Computed values

1. cubic TaRuCoGa (F-43m): DFT-PBEsol volume of the conventional unit cell (16 atoms) 218.7 Å³
2. Ag2SO3 (P21/c): SevenNet-0 (machine-learned potential) volume of the conventional unit cell (24 atoms) 374.3 Å³, volume per atom 15.59 Å³
3. Lu2WO6 (P212121): DFT-r2SCAN volume of the conventional unit cell 447.8 Å³, number of formula units Z 4
4. trigonal PbSi5C6 (P31m): DFT-r2SCAN volume of the conventional unit cell (12 atoms) 136.6 Å³, volume per atom 11.38 Å³
5. tetragonal BaNiS2 (P4/nmm): DFT-PBE volume of the conventional unit cell (8 atoms) 174.5 Å³
6. Nd3Cu3Sb4 (I-43d): r2SCAN+rVV10 volume of the conventional unit cell 912.8 Å³, number of atoms in the cell 40
7. CuAu-ordered AlGaAs2: GFN1-xTB (tight binding) volume of the conventional unit cell (4 atoms) 91.12 Å³, volume per atom 22.78 Å³
8. monoclinic GaAlSe3 (Cm): DFT-r2SCAN volume of the conventional unit cell 253.6 Å³, number of atoms in the cell 10
9. tetragonal In2Te5 (I4/m): PET-MAD-S 1.6 (machine-learned potential) volume of the conventional unit cell (14 atoms) 505.5 Å³
10. monoclinic Ta5Ru (C2/m): DFT-r2SCAN volume of the conventional unit cell 206.3 Å³, number of atoms in the cell 12
11. orthorhombic AcTc4Ge2 (Cmmm): DFT-r2SCAN volume of the conventional unit cell 259.7 Å³, number of formula units Z 2
12. orthorhombic ZrGe2 (Cmcm): DFT-r2SCAN volume of the conventional unit cell (12 atoms) 219.1 Å³, volume per atom 18.26 Å³
13. tetragonal PbGeP2 (I-42d): DFT (LDA) volume of the conventional unit cell 358.0 Å³, number of atoms in the cell 16
14. PdTaO3(BO3) (P-3): DFT-r2SCAN volume of the conventional unit cell 205.0 Å³, number of atoms in the cell 18
15. Ca2Pd3Sb4 (I4/mmm): DFT-r2SCAN volume of the conventional unit cell (Z = 4) 845.6 Å³, volume per atom 23.49 Å³
16. In3PAs2 (I-4m2): GFN1-xTB (tight binding) volume of the conventional unit cell (Z = 2) 330.3 Å³, volume per atom 27.53 Å³
17. Ra2BiTaO6 (R3): DFT-HSE06 volume of the conventional unit cell (hexagonal axes, Z = 3) 546.0 Å³
18. monoclinic CuAgSiSe3 (P2_1): PET-OMat-S (machine-learned potential) volume of the conventional unit cell (12 atoms) 279.3 Å³
19. trigonal InTiNbO6 (P-31c): DFT-r2SCAN volume of the conventional unit cell 209.2 Å³, number of formula units Z 2
20. Ru (Im-3m): DFT-r2SCAN volume of the conventional unit cell (2 atoms) 27.97 Å³
21. cubic BaSnO3 (Pm-3m): optPBE-vdW volume of the conventional unit cell (5 atoms) 73.24 Å³
22. orthorhombic TiHf6Zr2 (Amm2): AM05 volume of the conventional unit cell (18 atoms) 379.3 Å³
23. Ga4PAs3 (R3m): PET-OMat-S+D3(BJ) (machine-learned potential) volume of the conventional unit cell (hexagonal axes, 24 atoms) 533.5 Å³, volume per atom 22.23 Å³
24. Ca2SnMg2Se5 (I4mm): MACE-MPA-0 (machine-learned potential) volume of the conventional unit cell 497.0 Å³, number of formula units Z 2